CuPtAsS<sub>2</sub> (Cmc2<sub>1</sub>, no. 36); r2SCAN; bulk modulus: 119 GPa
Cd3Ga2Se6 (R3); r2SCAN; bulk modulus: 36 GPa
AcPtAl (P213); r2SCAN; bulk modulus: 77 GPa
CuMg<sub>2</sub>AlSe<sub>4</sub> (I-42m, no. 121); r2SCAN; bulk modulus: 58 GPa